Calculated properties

Ge₂Nb (I4/mmm); DFT (PBEsol); unit cell volume: 95.82 Å³; number of atoms in the cell: 6; volume per atom: 15.97 Å³
ordered TiPdAuIn₀.₅Al₀.₅ (P4̄m2); DFT (r2SCAN); cell volume V (8 atoms): 131.5 Å³